DFT results

At the r2SCAN level, Sc4PtGa3 in P4/mmm shows an unscreened Drude plasma energy of 3.46 eV, a lowest unscreened intraband plasma energy over electric-field directions of 2.48 eV, a lowest-energy plasmon of 13.89 eV, a −ε′/ε″ (633 nm) of 0.12, a solar energy absorption of an opaque layer of 41 % and a visible transmittance T_vis at a film thickness of 10 nm of 22 %. According to r2SCAN, CaRu2C2 in I4/mmm has an unscreened Drude plasma energy of 3.54 eV, a lowest unscreened intraband plasma energy over electric-field directions of 2.26 eV, a lowest-energy plasmon of 13.22 eV, a solar energy absorption of an opaque layer of 57 %, a visible transmittance T_vis at a film thickness of 10 nm of 36 % and a width of the hyperbolic frequency range of 0.00 eV. According to r2SCAN, Mg4Pd2Cu in R-3m has an unscreened Drude plasma energy of 6.31 eV, a lowest unscreened intraband plasma energy over electric-field directions of 5.96 eV, a lowest-energy plasmon of 7.62 eV, a −ε′/ε″ (633 nm) of 2.1, a solar energy absorption of an opaque layer of 21 % and a visible transmittance T_vis at a film thickness of 10 nm of 42 %. At the r2SCAN level, Mg2NiZn2 in Ibam shows an unscreened Drude plasma energy of 4.83 eV, a lowest unscreened intraband plasma energy over electric-field directions of 3.97 eV, a lowest-energy plasmon of 11.88 eV, a −ε′/ε″ (633 nm) of 0.79, a solar energy absorption of an opaque layer of 26 % and a visible transmittance T_vis at a film thickness of 10 nm of 20 %.